Simulation summary

At the DFT-LDA level, Hf2Pb (I4/mcm) shows a unit-cell volume of 262.3 Å³ and a number of formula units Z of 4. According to r2SCAN meta-GGA, Co2Al5 (P63/mmc) has a unit cell volume of 377.4 Å³ and a number of atoms in the cell of 28. According to DFT-LDA, SnGe5Si2 (Cmm2) has a unit cell volume of 359.9 Å³ and a number of atoms in the cell of 16. At the RPBE level, neodymium ferrite (Pnma) shows a volume of the unit cell of 249.8 Å³ and a number of atoms in the cell of 20. According to r2SCAN+rVV10, K2Zr7Cl18 (P-1) has a cell volume V (Z = 1) of 661.2 Å³. At the r2SCAN+rVV10 level, TlCrS2 (R-3m) shows a unit-cell volume (hexagonal axes, Z = 3) of 244.7 Å³. According to PBE+D3, Rb2Zn3(SeO3)4 (P21/c) has a conventional cell volume of 1478 Å³ and a number of formula units Z of 4. According to r2SCAN meta-GGA, Sc3BO6 (Pnma) has a unit cell volume of 433.2 Å³ and a number of atoms in the cell of 40. According to DFT (PBEsol), Ti2TaMn (I4/mmm) has a volume of the unit cell of 240.1 Å³ and a number of atoms in the cell of 16. According to r2SCAN meta-GGA, SrGePN3 (R-3m) has a unit cell volume (hexagonal axes) of 554.8 Å³ and a number of formula units Z of 6. At the HSE06 hybrid DFT level, Zn3Al2Te6 (C2) shows a volume of the unit cell of 665.7 Å³ and a number of formula units Z of 2. At the r2SCAN meta-GGA level, Pd5AgSe (P4/mmm) shows a unit-cell volume (Z = 1) of 113.4 Å³. According to vdW-DF2, As2SSe2 (C2/m) has a unit cell volume of 553.4 Å³ and a number of atoms in the cell of 20. At the SevenNet-0 (machine-learned potential) level, CaV3O8 (P21/m) shows a cell volume of 315.0 Å³ and a number of atoms in the cell of 24. According to DFT (PBE), InB3P2Sb2 (Pm) has a cell volume V (Z = 1) of 145.1 Å³ and a volume per atom of 18.13 Å³. At the r2SCAN meta-GGA level, ScMoB4 (Cmmm) shows a cell volume V of 236.9 Å³, a number of formula units Z of 4 and a volume per atom of 9.870 Å³. At the DFT-LDA level, dicesium telluride (Fm-3m) shows a unit cell volume of 644.3 Å³ and a number of atoms in the cell of 12. At the vdW-DF-cx level, PtS2 (P-3m1) shows a unit-cell volume (Z = 1) of 52.71 Å³. According to r2SCAN meta-GGA, Y4CuTe (Pnma) has a unit cell volume (Z = 4) of 643.7 Å³. According to DFT (PBE), TaCoAs (Pnma) has a unit cell volume (12 atoms) of 168.5 Å³ and a volume per atom of 14.04 Å³. According to DFT-LDA, fluorite-type strontium difluoride has a unit cell volume (Z = 4) of 181.2 Å³. At the r2SCAN+rVV10 level, Y4Ag2Sb (I-42d) shows a unit cell volume (Z = 4) of 744.8 Å³. According to r2SCAN meta-GGA, CaNi2O2 (I41/amd) has a cell volume V of 258.6 Å³, a number of atoms in the cell of 20 and a volume per atom of 12.93 Å³. According to DFT-LDA, vanadium(III) nitride (Fm-3m) has a unit cell volume (8 atoms) of 66.10 Å³. According to r2SCAN+D4, BeTe (P42/mnm) has a unit cell volume (Z = 4) of 187.7 Å³. At the SevenNet-l3i5 (machine-learned potential) level, CsPbCl2Br (P4/mmm) shows a volume of the unit cell (5 atoms) of 198.1 Å³ and a volume per atom of 39.61 Å³. According to vdW-DF3-opt1, CaC2-III (C2/m) has a volume of the unit cell of 187.4 Å³, a number of formula units Z of 4 and a volume per atom of 15.62 Å³. According to rMS-RPBEl, NaPbSeI (R3m) has a unit-cell volume (hexagonal axes, 12 atoms) of 401.2 Å³. At the DFT (PBEsol) level, Rb2PdP2 (Cmcm) shows a cell volume V (Z = 4) of 560.0 Å³ and a volume per atom of 28.00 Å³. According to r2SCAN meta-GGA, AuPF6 (C2/c) (remark: doubtful: it relaxed to a cell whose proportions differ from the given one's by over 8%) has a cell volume V of 434.6 Å³ and a number of atoms in the cell of 32. At the DFT (PBE) level, Sc3GaAl4N8 (R-3m) shows a conventional cell volume (hexagonal axes, 48 atoms) of 469.9 Å³ and a volume per atom of 9.790 Å³. According to SevenNet-l3i5 (machine-learned potential), AuCu3-type YbSn3 has a cell volume V (Z = 1) of 106.0 Å³.